DFT results

We ran r²SCAN+rVV10 on monoclinic Ba<sub>4</sub>RhAsI<sub>2</sub> (P2/m, #10) and found that its electron effective mass along [101] is 0.33 mₑ, its electron mass parallel to the b-axis is 0.48 mₑ and its m<sub>e</sub>* (4° from [10−1]) is 9.9 mₑ.
When orthorhombic intermetallic Ca<sub>2</sub>Mg<sub>2</sub>Zn (Cmc2<sub>1</sub>, #36) is calculated with r2SCAN meta-GGA, the zz component of the Zn electric-field-gradient tensor in its principal axis system is 3.08 ×10²¹ V/m², the zinc electric field gradient (EFG) asymmetry parameter is 0.92, the magnitude of e²qQ/h at the Zn site is 9.09 MHz and the highest NQR transition frequency for Zn is 2.44 MHz.
We ran r2SCAN meta-GGA on orthorhombic perovskite SrRuO<sub>3</sub> and found that its zz component of the Sr electric-field-gradient tensor in its principal axis system is -3.80 ×10²¹ V/m², its strontium electric field gradient (EFG) asymmetry parameter is 0.96, its magnitude of e²qQ/h at the Sr site is 28.1 MHz and its highest NQR transition frequency for Sr is 4.30 MHz.
We ran r2SCAN meta-GGA on the copper 2p core state in η-Ti<sub>4</sub>Cu<sub>2</sub>O (reference: copper, in space group 225) and found that its BE relative to E<sub>F</sub> is 933.42 eV, its core-level shift (CLS) is 0.72 eV, its initial-state contribution to the binding energy shift is 1.23 eV and its screening contribution to ΔE<sub>B</sub> is -0.51 eV.
When A7 P (for T = 600 K) is calculated with r²SCAN+rVV10, the median mean free path (MFP) of heat-conducting phonons is 12 nm, the median v<sub>g</sub> (heat carriers) is 3.5 km/s and the median relaxation time of heat-carrying phonons is 3.0 ps.
We ran r²SCAN+rVV10 on monoclinic C<sub>5</sub>H<sub>4</sub>OS<sub>3</sub> (P2<sub>1</sub>/c, #14) and found that its zz component of the O electric-field-gradient tensor in its principal axis system is -11.9 ×10²¹ V/m², its oxygen electric field gradient (EFG) asymmetry parameter is 0.31, its magnitude of e²qQ/h at the O site is 7.39 MHz and its highest NQR transition frequency for O is 2.18 MHz.
When Mg3Pd2Ga9 (Immm) is calculated with r2SCAN meta-GGA, the partial DOS of Pd 4d states at E<sub>F</sub> per eV and Pd atom is 0.18, the partial DOS of Ga 4s states at E<sub>F</sub> per eV and Ga atom is 0.042 and the partial DOS of Ga 4p states at E<sub>F</sub> per eV and Ga atom is 0.23.
When the V<sub>N</sub> defect in hexagonal Zr<sub>2</sub>N<sub>2</sub>Se (P6<sub>3</sub>/mmc, #194) is calculated with HSE06 hybrid DFT (remark: further charges may be stable), the trap level E<sub>t</sub> − E<sub>v</sub> (+3/+2) is 0.20 eV, the trap depth E<sub>c</sub> − E<sub>t</sub> (+3/+2) is 0.95 eV, the trap level E<sub>t</sub> − E<sub>v</sub> (+2/+1) is 0.46 eV, the trap depth E<sub>c</sub> − E<sub>t</sub> (+2/+1) is 0.70 eV, the trap level E<sub>t</sub> − E<sub>v</sub> (+1/0) is 1.14 eV and the trap depth E<sub>c</sub> − E<sub>t</sub> (+1/0) is 0.01 eV.
We ran DFT-LDA on a 2D slab of monoclinic SnGeS<sub>3</sub> (P2<sub>1</sub>/c, #14) (1L) and found that its electron band mass is 0.72 mₑ.
We ran r²SCAN+D4 on orthorhombic HgSO<sub>4</sub> (Pmn2<sub>1</sub>, #31) and found that its heat of formation is -1.2 eV per atom. As measured, HgSO4 (Pmn21) has a formation enthalpy of -704.17 kJ/mol (298 K).
When monoclinic K<sub>3</sub>MgZnBiO<sub>6</sub> (C2, #5) is calculated with PET-OMat-S (machine-learned potential) (remark: without LO-TO splitting), the highest optical phonon frequency at Γ is 518 1/cm.
When tetragonal intermetallic Ni<sub>4</sub>Rh<sub>3</sub> (I4/mmm, #139) is calculated with r2SCAN meta-GGA, the net spin moment is 0.9 μB/atom.
When Na2SiO2(OH)2·5H2O (P21) is calculated with r²SCAN+rVV10, the B/G is 2.20, the longitudinal acoustic velocity is 5.64 km/s, the transverse acoustic velocity is 3.00 km/s, the Debye-averaged speed of sound is 3.35 km/s, the θ<sub>D</sub> is 493 K and the glass limit of κ<sub>lat</sub> is 1.6 W m-1 K-1.
When trigonal zirconium aluminum boride Zr<sub>5</sub>Al<sub>2</sub>B<sub>8</sub> (P-3m1, #164) is calculated with r2SCAN meta-GGA, the heat of formation is -0.9 eV per atom.
When rhombohedral intermetallic Y<sub>3</sub>MgNi<sub>14</sub> (R3m, #160) is calculated with r²SCAN+SOC, the spin-only saturation magnetization μ₀M_s is 0.21 T.
We ran r2SCAN meta-GGA on L21 Ni<sub>2</sub>MnIn (remark: elastically unstable) and found that its elastic stiffness C11 is 102 GPa, its elastic stiffness C12 is 161 GPa and its elastic stiffness C44 is 94.1 GPa.